Computed values

europium(II) tetraborate (EuB4O7) (#31) by r2SCAN+U => Curie temperature (Tc) 0.88 K, micromagnetic exchange constant 0.01 pJ/m
Ba2CaPdO6 (#225) by r2SCAN meta-GGA => Curie temperature (Tc) 318 K, magnetic transition temperature from mean-field theory (MFT) 393 K, Curie–Weiss temperature 393 K, total magnon bandwidth W_mag 132 meV